- Th3Pd5-type Er$_{3}$Si$_{5}$: r2SCAN+rVV10 rigidity modulus 74 GPa, elastic modulus (E) 175 GPa
- defect chalcopyrite HgAl$_{2}$S$_{4}$: r2SCAN meta-GGA rigidity modulus 23.3 GPa, elastic modulus (E) 59.3 GPa, Poisson's ratio ν 0.27, mass density 3.99 g cm⁻³, bulk modulus −V(∂P/∂V) 43.7 GPa, universal anisotropy index A^U 1.0 [experiment: density 4.11 g/cm³ (tetragonal, chalcopyrite type, X-ray density)]